Calculated properties

ordered Sc$_{0.25}$Al$_{0.75}$N in Pmn2$_1$ / DFT (r2SCAN) / theoretical Kane energy at the minimum direct band gap: 0.07 eV
Mg$_6$TaO$_8$ in Cmme, gap: G0W0, wavelength: 589, thickness: 500 / DFT (r2SCAN) / theoretical Kane energy at the minimum direct band gap: 0.00 eV